Crystal & Space group & Functional & Remark & Energy of mixing from Cu and Al in the Fm-3m structure [meV/atom] \\
\hline
Al₃Cu & #221 & GGA-PBE & doubtful: it includes the strain energy of another functional's geometry & -42.08 \\